Calculated properties

* orthorhombic Sr$_{2}$Pd$_{5}$In$_{4}$ in Fmmm: r2SCAN meta-GGA V$_{zz}$(Sr) 2.97 ×10²¹ V/m², EFG asymmetry parameter η at the Sr site 0.89, magnitude of the Sr quadrupole coupling constant 21.9 MHz, position of the highest-frequency peak in the strontium NQR spectrum 3.40 MHz, V$_{zz}$(In) -14.0 ×10²¹ V/m², EFG asymmetry parameter η at the In site 0.43
* trigonal LiMgMo$_{2}$N$_{4}$ in P-3m1: r2SCAN meta-GGA ΔH$_{f}$ -0.89 eV atom⁻¹
* trigonal TlAgBaF$_{6}$ in P312: r2SCAN shifted to the HSE06 gap direct absorption onset at α = 1 μm⁻¹ 3.75 eV, theoretical absorption onset energy minus bandgap 0.46 eV, direct absorption onset at α = 10 μm⁻¹ 6.60 eV, α$_{dir}$(589 nm) 0.00 per μm, ideal PCE at 0.5 μm absorber thickness (direct transitions only) 0.8 %
* trigonal BaPbNiF$_{6}$ in P3: r2SCAN+U energy above the convex hull 14 meV atom⁻¹, density 6.64 g/cm^3, formation energy per atom including spin-orbit coupling -2.984 eV atom⁻¹
* triclinic Cu$_{2}$V$_{6}$O$_{15}$ in P-1: r2SCAN+U (remark: has imaginary modes) softest phonon mode frequency (negative if unstable) -523 cm-1
* rhombohedral K$_{3}$B$_{6}$O$_{10}$Br in R3m, fluorine-on-oxygen substitution ($\mathrm{F_{O}}$), Wyckoff site 9b, x = 0.22, y = 0.78, z = 0.49, growth conditions minimizing the defect formation energy: r2SCAN with HSE06 band edges charge-state +1 formation energy (E$_{F}$ at the VB maximum) -2.32 eV, charge-state 0 formation energy (E$_{F}$ at the VB maximum) 2.92 eV, charge-state -1 formation energy (E$_{F}$ at the VB maximum) 6.61 eV
* orthorhombic Pt$_{4}$Zn$_{3}$Ga in Fmmm: r2SCAN meta-GGA electronic DOS in a window of about ±0.4 eV centered on the Fermi energy 0.202 states/eV per atom
* triclinic Sr$_{2}$V$_{2}$O$_{7}$: r2SCAN meta-GGA energy above the convex hull 0.0 meV atom⁻¹, cohesive energy (E$_{coh}$) 6.02 eV atom⁻¹, density 4.04 g/cm^3
* SrScRuO6 in P312: r2SCAN meta-GGA Curie point 213 K, magnetic ordering temperature in the mean-field approximation 323 K, Curie-Weiss temperature θ$_{CW}$ 323 K, energy span of the magnon dispersion 282 meV
* Pbcn BiVO$_{4}$(010)/Pmc2$_{1}$ AlInN$_{2}$(010) [wurtzite (10-10)]: r2SCAN+rVV10 separation work 1.15 J/m², shortest nearest-neighbour distance across the interface 2.16 Å, interfacial dipole shift 0.59 eV
* orthorhombic NdIr$_{2}$B$_{2}$ in Fddd: r2SCAN meta-GGA K$_{0}$ 204 GPa
* tetragonal AlVAsO$_{6}$ in P4$_{2}$nm: r2SCAN+U root mean square atomic displacement (O, ∥ c, 298 K) 0.056 Å, root-mean-square displacement of oxygen perpendicular to the c axis at 298 K 0.063 Å
* monoclinic Na$_{2}$Bi$_{8}$Se$_{13}$ in C2/m: r2SCAN+rVV10 cell volume per atom 28.7 Å^3/atom
* orthorhombic Y$_{12}$Cu$_{5}$In in Immm: r2SCAN meta-GGA Bader volume averaged over Y sites 22.5 Å^3, Bader volume averaged over Cu sites 29.9 Å^3, Bader volume averaged over In sites 48.3 Å^3
* tetragonal ordered RuGe$_{0.2}$Si$_{0.8}$ in P4/mmm: r2SCAN meta-GGA volume-specific absorption cross-section σ$_{abs}$/V of a small sphere in H₂O (400–700 nm) 11 μm²/μm³, volume-specific absorption cross-section σ$_{abs}$/V of a small sphere in H₂O (700–1350 nm) 9.5 μm²/μm³
* tetragonal Sr$_{4}$MgIn in P4/mmm: r2SCAN meta-GGA K$_{0}$ 18 GPa